Simulation summary

Crystal & Space group & Case & Functional & Remark & Result & lab value \\
\hline
monoclinic MoO₂(010) grown on trigonal ZrS₂(0001) & - & - & r²SCAN+rVV10 & - & smallest cross-interface atomic separation 2.89 Å; dipole-induced potential shift at the interface 0.677 eV & - \\
orthorhombic TaPdPt & Ama2 & - & r2SCAN meta-GGA & - & ωp 4.16 eV; RMS Fermi velocity 5.28 ×10⁵ m/s; ρ·λ 16.0 ×10⁻¹⁶ Ω m²; ħω_p,min 4.12 eV; highest plasma frequency ωp in any direction 4.21 eV; ρλ product along the best axis 15.7 ×10⁻¹⁶ Ω m² & - \\
orthorhombic VSbSe₃ & Pnma & at 600 K & r²SCAN+rVV10 & - & median heat-carrier speed in the most thermally conductive direction 1.6 km s⁻¹; median τph (heat carriers, highest-κ direction) 4.9 ps & - \\
orthorhombic Mg₃InSn₄ & Pmmm & - & PET-MAD-S 1.6 (machine-learned potential) & without LO-TO splitting & highest phonon wavenumber at q = 0 (without LO–TO splitting) 193 cm^-1 & - \\
orthorhombic BeSnAsP & I2₁2₁2₁ & - & r²SCAN + spin-orbit coupling & - & valence-band spin-orbit splitting ΔSO 0.22 eV; VB spin splitting 1 meV; valence-band linear Rashba/Dresselhaus spin-splitting coefficient 0.11 eV Å; conduction-band spin splitting Δc 6 meV & - \\
(0001) α-zirconium surface & P6₃/mmc & - & r2SCAN meta-GGA & - & surface energy per unit area 1.8 J/m² & Zr (α (hcp), P63/mmc): mean surface energy 1.9 J/m² \\
orthorhombic calcium metavanadate (CaV₂O₆) & C222 & - & r2SCAN meta-GGA & - & energy above the convex hull 40 meV/atom; cohesion energy 5.94 eV per atom; calculated density 3.22 g cm⁻³ & - \\
(111) tetragonal V₅Ge₃ surface & I4/mcm & - & r2SCAN meta-GGA & - & E_vac − EF 4.3 eV & - \\
monoclinic Sr₂Pt₆SnSi & C2/m & - & r2SCAN meta-GGA & - & Si 3p PDOS per atom integrated over occupied states 2.9; normalized first moment of the occupied Si 3p projected density of states about EF -4.32 eV & - \\
monoclinic Bi₄SOSe₂Cl₄ & Cm & +1.5% uniaxial strain along [001] & r²SCAN+D3(BJ) & - & energy relative to the unstrained structure 0.369 meV/atom; axial stress under uniaxial loading (tensile positive) 0.303 GPa & - \\
trigonal Ca₂PdAu₆ & P3̄m1 & - & r2SCAN meta-GGA & - & bulk modulus 103 GPa & - \\
triclinic Ca₂FeWO₆ & P1̄ & - & r²SCAN+U shifted to the HSE06 gap & - & n (λ = 589 nm, E at 41° to c) 2.28; refractive index at 589 nm in a direction 51° from the b axis 2.43; refractive index at 589 nm for light polarized at 43° to a 2.56 & - \\
cubic iron (Fe) & Fm3̄m & +1.2% shear strain between [001] and [110] & rVV10 & - & magnetic moment 0.9 Bohr magnetons per atom & unstrained Fe (cubic): saturation moment per atom 2.22 μB (low temperature) \\
YFe5Ga7 & Imm2 & - & r2SCAN meta-GGA & - & ωp 3.37 eV; RMS Fermi velocity 3.86 ×10⁵ m/s; ρ·λ 20.2 ×10⁻¹⁶ Ω m²; ħω_p,min 3.12 eV; highest plasma frequency ωp in any direction 3.81 eV; ρλ product along the best axis 16.4 ×10⁻¹⁶ Ω m² & - \\
rhombohedral Y₂FeIr₃ & R3̄m & - & r2SCAN meta-GGA & - & density of states at the Fermi energy including spin-orbit interaction 0.55 per eV per atom; atomization energy per atom with SOC 6.10 eV per atom & - \\
Fm-3m TiC(100) on I41/amd ZrSiO4(110) & - & - & r²SCAN+rVV10 & this method failed a lab check: work of separation & work of separation per unit area 0.92 J/m² & - \\
In(IO3)3 & P63 & at 300 K & r2SCAN meta-GGA & - & median heat-carrier MFP 11 nm; median heat-carrier speed 1.5 km s⁻¹; thermal-conductivity-weighted median phonon lifetime 7.0 ps & - \\
Ta10NiIr & P-1 & - & PET-OMat-S (machine-learned potential) & - & shear modulus (VRH average) 64.27 GPa; VRH Young's modulus 174.7 GPa; highest Γ-point phonon frequency of the simulation cell 185.0 cm^-1; ν (Hill average) 0.359; polycrystalline longitudinal sound velocity 4.219 km s⁻¹; transverse wave speed cT in a polycrystalline solid 1.976 km s⁻¹ & - \\
(110) monoclinic Tb₃Si₂S₈I surface & C2/c & outermost layer I, subsurface Tb, from the bulk band edges & HSE06 hybrid DFT & 4f levels left out & surface EA 3.6 eV & - \\
(101̄0) trigonal Zr₃Tc₂Zn surface & P3̄m1 & - & r2SCAN meta-GGA & - & E_vac − EF 3.6 eV & - \\
cubic NiPtCuAl & F4̄3m & - & r2SCAN meta-GGA & - & calculated VBM–CBM gap 0.0 eV & - \\
BaPdAlSi2 & I-4m2 & - & DFT (PBEsol) & - & lowest ω_opt(Γ) (< 0 if imaginary) 69.77 cm^-1; phonon contribution to the basal-plane electrical resistivity at room temperature 21.25 μΩ cm; c-axis electron-phonon resistivity at room temperature 39.80 μΩ cm; λ 0.348; electronic MFP λe (T = 300 K) 8.851 nm & - \\
La2Ga3Ge2 & C2/m & - & r2SCAN meta-GGA & - & ρλ along the worst axis 35.7 ×10⁻¹⁶ Ω m² & - \\
monoclinic In₈Ga₃ & C2/m & - & r2SCAN meta-GGA & elastically unstable & C11 46.3 GPa; C12 31.6 GPa; C13 32.9 GPa; C22 51.2 GPa; C23 39.4 GPa; C33 54.2 GPa & - \\